First-principles data

We ran r2SCAN+U on Na₆Ni₃O₂₀Sn₇ (P2₁/m) (remark: the magnetic order is undecided) and found that its max. atomic moment is 1.69 μB, its magnetization is 0.00 T and its energetic preference for ferromagnetism over the lowest-lying alternative ordering is 0.0 meV per magnetic atom.